formula, space group, case, theory, peak relaxation-time-normalized power factor at 300 K [×10¹⁰ W/(m K² s)], peak relaxation-time-normalized power factor at 600 K [×10¹⁰ W/(m K² s)], peak relaxation-time-normalized power factor at 900 K [×10¹⁰ W/(m K² s)]
Cu4 S4 Ti1, I-42m, hole-type charge carriers, HSE06 + spin-orbit coupling, 18, 38, 48